Simulation summary

Crystal	Space group	System	Functional	Result
GaAlSb2	R3m	holes in the valence band	HSE06 with spin–orbit coupling	300 K Seebeck coefficient when doped to 1e+18 carriers per cubic centimeter 408 μV/K; 300 K Seebeck coefficient when doped to 1e+19 carriers per cubic centimeter 218 μV/K; 300 K Seebeck coefficient when doped to 1e+20 carriers per cubic centimeter 76 μV/K; 300 K Seebeck coefficient when doped to 1e+21 carriers per cubic centimeter 26 μV/K
YMg3Zn8	P3m1	-	DFT (r2SCAN)	reflectance at 450 nm 69 %; reflectance at 550 nm 69 %; reflectance at 633 nm 70 %; reflectance at 650 nm 70 %
Mg2ScO2(BO3)	Pbam	-	DFT (r2SCAN)	magnitude of the B quadrupole coupling constant 2.70 MHz; max. NQR freq. (B) 1.35 MHz
MnAl2Te4(103) surface	I-42m	Te-terminated, with Al beneath	r2SCAN+rVV10	ESS − EV (filled surface states) 0.12 eV; tensile surface stress τ averaged over in-plane directions 0.3 N/m
Mg6IrBi2	Immm	-	r2SCAN+rVV10	optical dielectric constant (real part, 633 nm) 7.7; imaginary permittivity ε″ at 633 nm 6.2
Cr3B4	Immm	-2.4% strain along the [001] axis, no transverse cell relaxation	DFT (r2SCAN)	near-Fermi-level density of states (DOS, window half-width ≈ 0.2 eV) 0.613 states/eV per atom; total energy per atom referenced to zero strain 10.01 meV/atom; stress along the uniaxial loading direction (positive for tension) -17.09 GPa
Zr2ZnAl2	C2/m	-	DFT (r2SCAN)	avg. Bader charge (Zr) 1.21 e; avg. Bader charge (Zn) -1.81 e; avg. Bader charge (Al) -0.31 e
KBa2Bi2O7	I4mm	-	r2SCAN+rVV10	atomic volume 16.7 Å³ per atom